{"formula": "K₂Y₂NpO₆", "sg": "C2/m, #12", "xc": "DFT-HSE06", "computed minimum direct band gap [eV]": 3.63}
{"formula": "HfMoAl", "sg": "Imma", "xc": "DFT-r2SCAN", "volume [A^3/atom]": 18}